DFT results

* HfO2 [Pca21], Ti on Hf's site next to Zr on Hf's site: HSE06 binding energy for E$_F$ at midgap (positive = bound) 0.01 eV, binding energy for E$_F$ at the CBM (positive = bound) -0.37 eV, binding energy for neutral defects (positive = bound) 0.01 eV